Computed values

Within r2SCAN+rVV10, amorphous (Ta2O5)0.587(SiO2)0.286(GeO2)0.127 (remark: a learned potential made the glass; this method failed its lab check; its conductivities tend to be low) is found to have a 600 K thermal conductivity by the Allen-Feldman (AF) method of 0.734 W/m-K.